Calculated properties

| Compound | Space group | Method | Result |
|---|---|---|---|
| CdHgC4N4S4 | I-4, No. 82 | r2SCAN | unit-cell volume 573.1 Å³; number of formula units Z 2 |
| AuAsS | Pca21 | HSE06+D3 | cell volume V 262.9 Å³; number of atoms in the cell 12 |
| GaInYLa | P4mm, No. 99 | rSCAN | unit cell volume 106.5 Å³; number of atoms in the cell 4 |
| ZrTl2Se3 | P21/m, No. 11 | HSE06 | unit cell volume (12 atoms) 352.2 Å³ |
| Sr13Si14O | C2/m, No. 12 | r2SCAN | unit cell volume (56 atoms) 1471 Å³; volume per atom 26.26 Å³ |
| MnNa3AsCl2 | P4/nmm, No. 129 | PBE | cell volume 310.2 Å³; number of formula units Z 2 |
| InGaBi2 | R-3m | r2SCAN | unit cell volume (hexagonal axes, 12 atoms) 340.4 Å³ |
| zirconium oxide | P63/mmc, No. 194 | PBE | volume of the unit cell (Z = 6) 499.9 Å³ |